Calculated properties

r²SCAN predicts that Ca3SiO5 [R-3, No. 148] has a magnetic moment of 0.00 μB/formula unit.
WC gives Fe2BiTiO6 [R3, No. 146] (remark: not the ground state) a magnetic moment of 8.99 μB per formula unit.
PBE gives Ni3Mn3Ge2 [R-3m, No. 166] (remark: another spin order may be lower) a magnetic moment of 5.94 μB/formula unit.
PBEsol predicts that Mn4Pt2CuAu [C222] has a magnetic moment of 0.20 μB/formula unit.
r²SCAN gives ReMnO5 [C2/c, No. 15] a magnetic moment per formula unit of 0.00 μB.
r²SCAN gives CuIr2Ca2 [C2/c, No. 15] a total magnetic moment of 0.00 μB per formula unit.
r²SCAN predicts that Co2ZrSi2 [I4/mmm, No. 139] has a total magnetic moment per formula unit of 0.00 μB.
r²SCAN gives Ba4Cr2WMoO12 [R-3m] (remark: the magnetic order is undecided) a magnetic moment of 4.0 μB per formula unit.